Calculated properties

Crystal	Space group	Theory	Result
orthorhombic Ra-Ag-Au compound RaAg2Au4	Pnma	r²SCAN	unit cell volume 620.2 Å³; number of atoms in the cell 28
orthorhombic lithium tantalum oxide LiTa2O5	Cmcm	LDA	unit cell volume (32 atoms) 428.4 Å³
hexagonal Rb-Bi compound Rb3Bi	P6_3/mmc	PET-OMat-S (machine-learned potential)	unit cell volume (Z = 2) 431.7 Å³; volume per atom 53.96 Å³
orthorhombic Pb5C4Ge	Imm2	GGA-PBEsol	unit cell volume (Z = 2) 412.0 Å³
wurtzite gallium nitride	P6_3mc	SCAN	unit cell volume (Z = 2) 45.52 Å³; volume per atom 11.38 Å³
hexagonal lanthanum oxysulfide	P-3m1	LDA	unit cell volume 95.07 Å³; number of formula units Z 1
K2Au2SnS4	P-1	BEEF-vdW	unit cell volume 533.9 Å³; number of formula units Z 2
cubic Ca-Rh-Sn compound Ca3Rh4Sn4	I-43m	r²SCAN	unit cell volume (Z = 2) 508.9 Å³; volume per atom 23.13 Å³